Calculated properties

compound, space group, system, functional, remark, result
NiCo8S8 pentlandite, -, -, DFT (r2SCAN), -, R(450 nm) 61 %; R(550 nm) 63 %; R(633 nm) 56 %; R(650 nm) 55 %
Y12Cu5Al, "Immm, #71", -, DFT (r2SCAN), -, theoretical E_gap 0.0 eV
PbMgSn2Br8, P2/m, -, r2SCAN+rVV10 shifted to the HSE06 gap, -, "E_onset (direct absorption, α = 1/μm) 3.22 eV; theoretical absorption onset energy minus bandgap 0.17 eV; E_onset (direct absorption, α = 10/μm) 3.48 eV; direct-transition absorption coefficient α(589 nm) 0.00 per μm; theoretical maximum power conversion efficiency of a 0.5 μm thick solar cell from direct absorption 2.6 %"
Nd2AlO3N, "I4mm, #107", -, DFT (r2SCAN), -, electron Fröhlich coupling constant 1.26; electron polaron stabilization energy 87 meV; polaron-renormalized electron effective mass 0.44 m0; hole Fröhlich coupling constant 1.95; E_b (hole polaron) 138 meV; h⁺ polaron eff. mass 1.2 m0
Na3AmV2O8, "P2_1/c, #14", -, DFT (r2SCAN), -, electric field gradient (EFG) V_zz at vanadium nuclei 0.84 ×10²¹ V/m²; asymmetry parameter of the electric field gradient at V 0.99; magnitude of the V quadrupole coupling constant 1.05 MHz; highest zero-field quadrupole resonance frequency of the V nuclei 0.202 MHz
RbLiGd2S4, "Cmcm, #63", -, DFT (r2SCAN), -, convex hull distance ΔE_hull 0.0 meV/atom; atomization energy per atom 4.87 eV/atom; ρ 4.52 g cm⁻³
Mg2MnH6, "Fm-3m, #225", -, DFT (r2SCAN), -, atomic volume 8 A^3/atom
IrSbSe4, C2/m, at 600 K, r2SCAN+rVV10, -, frequency at which the normalised accumulated lattice thermal conductivity for 100 nm crystallites reaches 50% 66 cm⁻¹; frequency at which the normalised accumulated lattice thermal conductivity for 100 nm crystallites reaches 90% 122 cm⁻¹
ZnCoGeO4, "P4_122, #91", at 600 kelvin, r2SCAN+U, -, phonon frequency at which cumulative κ_lat reaches 50% of the total 64 cm⁻¹; phonon frequency at which cumulative κ_lat reaches 90% of the total 126 cm⁻¹
Zr3S2Se4, "P-3m1, #164", "biaxial ε_∥ = -1%, (0001) plane", GFN1-xTB (tight binding), doubtful: it relaxed to a cell whose proportions differ from the given one's by over 8%, lowest zone-centre optic mode frequency (negative when imaginary) 19.12 cm⁻¹
Sr2PdPt3Ga4, "P-4m2, #115", -, DFT (r2SCAN), -, Re(ε) at 633 nm -10; Im(ε) at 633 nm 15
Ba5As2PO, Cmc21, -, r2SCAN+rVV10, -, atomic volume 31 A^3/atom
M'-YTaO4, -, "fluorine replacing oxygen, 4g site at (0.25, 0.08, 0.6)", r2SCAN with HSE06 band edges, further charges may be stable, number of unpaired electrons in the +1 charge state 0.00; number of unpaired electrons in the 0 charge state 1
CdGeN2, Pna21, holes, r2SCAN+SOC, -, Seebeck coefficient at 900 K and a carrier concentration of 1e+18 cm⁻³ 836 μV K⁻¹; Seebeck coefficient at 900 K and a carrier concentration of 1e+19 cm⁻³ 643 μV K⁻¹; Seebeck coefficient at 900 K and a carrier concentration of 1e+20 cm⁻³ 445 μV K⁻¹; Seebeck coefficient at 900 K and a carrier concentration of 1e+21 cm⁻³ 248 μV K⁻¹
Cu2ZnSiTe3S, "Cm, #8", -, r2SCAN+SOC, "The undoped crystal's own electrons and holes change the coefficient by 10 μV/K or more up to 10¹⁸ per cm³ at 600 K and up to 10¹⁹ at 900 K, and the second set's often at heavier doping and lower temperature too. Those values, of which some even have their sign reversed, hang on the gap, and on giving electrons and holes the same relaxation time. r2SCAN usually makes a gap too narrow. HSE06 gives these bands a gap of 1.02 eV", Seebeck coefficient S of the undoped material in its most conductive direction at 300 K 91 μV K⁻¹; Seebeck coefficient S of the undoped material in its most conductive direction at 600 K -22 μV K⁻¹; Seebeck coefficient S of the undoped material in its most conductive direction at 900 K -54 μV K⁻¹; Seebeck coefficient S of the undoped material at 300 K along the axis of second-highest conductivity -308 μV K⁻¹; Seebeck coefficient S of the undoped material at 600 K along the axis of second-highest conductivity -164 μV K⁻¹; Seebeck coefficient S of the undoped material at 900 K along the axis of second-highest conductivity -122 μV K⁻¹
Ca4TiO5, "Cmcm, #63", -, r2SCAN+U, -, total magnetic moment per atom 0.0 Bohr magnetons per atom
Ag2HgGeS2Te2, "C2, #5", -, DFT (r2SCAN), -, CBM effective mass 0.07 m0
CaSO4·2H2O, "C2/c, #15", -, r2SCAN+rVV10, -, CBM effective mass 0.56 m0
Ge4Te3S (001) surface, "P2/c, #13", "outermost layer Ge, subsurface Ge and Te3S, from the bulk band edges", hybrid DFT (HSE06), -, CBM depth below vacuum 3.7 eV
rhombohedral BaCeO3, "R-3c, #167", holes, HSE06+SOC, -, Seebeck coefficient at 300 K and a carrier concentration of 1e+18 cm⁻³ 530 μV K⁻¹; Seebeck coefficient at 300 K and a carrier concentration of 1e+19 cm⁻³ 336 μV K⁻¹; Seebeck coefficient at 300 K and a carrier concentration of 1e+20 cm⁻³ 171 μV K⁻¹; Seebeck coefficient at 300 K and a carrier concentration of 1e+21 cm⁻³ 92 μV K⁻¹
Y2AgCd, P4/mmm, -, DFT (r2SCAN), -, theoretical E_gap 0.0 eV
ZrMnSi2, "Immm, #71", "u: 7.0, double counting: fixed, bands: r2scan, kelvin: 600", r2SCAN+DMFT at 600 K with U = 7 eV and a fixed double counting, -, share of the density of states projected onto magnetic ions at the poorer gap edge in dynamical mean-field theory (0 if there is no gap or a wide band sets it) 0.00 %
Pd5Pt3, "R-3m, #166", -, DFT (r2SCAN), -, bare Drude plasma energy 6.66 eV; minimum unscreened plasma energy over polarizations 6.44 eV; plasmonic figure of merit −ε′/ε″ at 633 nm 1.1; solar-weighted absorptance of an optically thick sample 21 %; visible light transmittance of a 10 nm film 20 %; spectral width of the hyperbolic regime 0.00 eV
Sc2Ni2Rh4P, "I4/mmm, #139", -, DFT (r2SCAN), -, J_s 0.043 T; spin polarization at the Fermi level -55 %